body-centered cubic Ta was studied in PET-OMAD-S (machine-learned potential), where its unit-cell volume equals 35.33 Å³ and its number of atoms in the cell equals 2. Within SevenNet-l3i5+D3(BJ) (machine-learned potential), Ba2LaSbO6 (space group R-3) is found to have a cell volume V (hexagonal axes, Z = 3) of 488.5 Å³ and a volume per atom of 16.28 Å³. Within r2SCAN+rVV10, SiO₂ (space group I222) is found to have a volume of the conventional unit cell of 2007 Å³ and a number of atoms in the cell of 108. CaZn7O8 (space group P3m1) was studied in r2SCAN, where its conventional cell volume (Z = 1) equals 198.2 Å³ and its volume per atom equals 12.39 Å³. NiCu₂ (space group Immm) was studied in PET-OMat-S (machine-learned potential), where its cell volume (Z = 2) equals 68.21 Å³. Within r2SCAN+rVV10, CsNI (space group C2/m) is found to have a unit cell volume (12 atoms) of 562.6 Å³. FeRhGe (space group P-62m) was studied in PBEsol, where its unit cell volume equals 124.3 Å³, its number of formula units Z equals 3 and its volume per atom equals 13.81 Å³. Within LDA, ordered Mg₀.₈Zn₀.₂O (space group I4/mmm) is found to have a volume of the conventional unit cell of 185.9 Å³ and a number of atoms in the cell of 20. Hg2Te2Se3S (space group Cm) was studied in r2SCAN+D3(BJ), where its conventional cell volume equals 429.8 Å³ and its number of formula units Z equals 2. AlBN2 (space group Pmc21) was studied in PET-OMat-S (machine-learned potential), where its volume of the conventional unit cell equals 65.48 Å³ and its number of formula units Z equals 2. Within rVV10, ordered InSe₀.₅S₀.₅ (space group P6₃mc) is found to have a unit cell volume of 233.0 Å³ and a number of atoms in the cell of 8. LiBa₂Sn₆ (space group Cmmm) was studied in r2SCAN, where its unit cell volume equals 574.9 Å³, its number of formula units Z equals 2 and its volume per atom equals 31.94 Å³.